Computed values

When monoclinic ZnGa<sub>2</sub>SnN<sub>4</sub> (Pm) is calculated with SOGGA11, the cell volume (Z = 1) is 99.11 Å³. When Ag2TaNbO6 (R3) is calculated with MACE-MPA-0 (machine-learned potential), the cell volume (hexagonal axes) is 380.4 Å³ and the number of formula units Z is 3. We ran optB88-vdW on Sc4NS3 (Cmmm) and found that its cell volume is 258.5 Å³, its number of atoms in the cell is 16 and its volume per atom is 16.16 Å³. We ran r2SCAN+U on orthorhombic Rb<sub>2</sub>CuNiO<sub>4</sub> (Fdd2) and found that its cell volume (64 atoms) is 1350 Å³ and its volume per atom is 21.10 Å³. We ran SOGGA on orthorhombic WNbMo<sub>6</sub> (Amm2) and found that its cell volume is 248.4 Å³ and its number of atoms in the cell is 16. When CsRbAu2Br2F4 (Cm) is calculated with DFT-r2SCAN (remark: doubtful: it relaxed to a cell whose proportions differ from the given one's by over 8%), the cell volume is 546.2 Å³ and the number of atoms in the cell is 20. We ran SCAN+rVV10 on Hf3IrAl3Si2 (P-62m) and found that its cell volume is 145.4 Å³ and its number of atoms in the cell is 9. When MgMnCu4Si2S8 (Pm) is calculated with DFT-HSE06, the cell volume is 302.9 Å³ and the number of formula units Z is 1.